Calculated properties

Task: estimate the r2SCAN+rVV10 result for NbMoS4 (space group Cmm2).
Answer: niobium electric field gradient (V_zz) -6.50 ×10²¹ V/m², η_Q(Nb) 0.13, magnitude of e²qQ/h at the Nb site 50.3 MHz, highest pure quadrupole resonance frequency of niobium 8.36 MHz, molybdenum electric field gradient (V_zz) -6.74 ×10²¹ V/m² and η_Q(Mo) 0.04

Q: What does r2SCAN+rVV10 give for Cl4Rb2S2U (space group C2/m, #12)?
A: The sulfur electric field gradient (V_zz) is 0.28 ×10²¹ V/m², the η_Q(S) is 0.55, the magnitude of e²qQ/h at the S site is 0.469 MHz, the highest pure quadrupole resonance frequency of sulfur is 0.246 MHz, the chlorine electric field gradient (V_zz) is 4.98 ×10²¹ V/m² and the η_Q(Cl) is 0.95.

Task: estimate the r2SCAN result for BaMg4 (space group I4/mmm).
Answer: barium electric field gradient (V_zz) -1.35 ×10²¹ V/m², η_Q(Ba) 0.00, magnitude of e²qQ/h at the Ba site 7.72 MHz, highest pure quadrupole resonance frequency of barium 3.86 MHz, magnesium electric field gradient (V_zz) 0.58 ×10²¹ V/m² and η_Q(Mg) 0.55

Q: What does r2SCAN give for CGe2Mo2Y (space group P4/mmm, #123)?
A: The germanium electric field gradient (V_zz) is 2.09 ×10²¹ V/m², the η_Q(Ge) is 0.00, the magnitude of e²qQ/h at the Ge site is 9.89 MHz, the highest pure quadrupole resonance frequency of germanium is 1.65 MHz, the carbon electric field gradient (V_zz) is 2.89 ×10²¹ V/m² and the η_Q(C) is 0.00.

Task: estimate the r2SCAN result for AlB2-type CaGa2 (space group P6/mmm).
Answer: calcium electric field gradient (V_zz) 0.10 ×10²¹ V/m², η_Q(Ca) 0.00, magnitude of e²qQ/h at the Ca site 0.097 MHz, highest pure quadrupole resonance frequency of calcium 0.021 MHz, gallium electric field gradient (V_zz) 5.34 ×10²¹ V/m² and η_Q(Ga) 0.00

Q: What does r2SCAN give for Mn2NPd (space group R-3m, #166)?
A: The manganese electric field gradient (V_zz) is -1.20 ×10²¹ V/m², the η_Q(Mn) is 0.71, the magnitude of e²qQ/h at the Mn site is 9.58 MHz, the highest pure quadrupole resonance frequency of manganese is 2.66 MHz, the nitrogen electric field gradient (V_zz) is 1.07 ×10²¹ V/m² and the η_Q(N) is 0.87.

Task: estimate the r2SCAN result for Co3Y3Zn (space group Cmcm, #63).
Answer: zinc electric field gradient (V_zz) 7.51 ×10²¹ V/m², η_Q(Zn) 0.90, magnitude of e²qQ/h at the Zn site 22.1 MHz and highest pure quadrupole resonance frequency of zinc 5.95 MHz

Q: What does r2SCAN give for AlGe4Sr2Zn3 (space group P-4m2, #115)?
A: The strontium electric field gradient (V_zz) is 1.45 ×10²¹ V/m², the η_Q(Sr) is 0.20, the magnitude of e²qQ/h at the Sr site is 10.7 MHz, the highest pure quadrupole resonance frequency of strontium is 1.77 MHz, the aluminum electric field gradient (V_zz) is -1.24 ×10²¹ V/m² and the η_Q(Al) is 0.00.